Simulation summary

With DFT-PBEsol, we obtain for NaScCuAgCl6 [R3] (remark: doubtful: the cell and its end members may not have kept one structure) a mixing energy relative to NaScAg2Cl6 and NaScCu2Cl6 in the R3 structure of 5.631 meV per atom.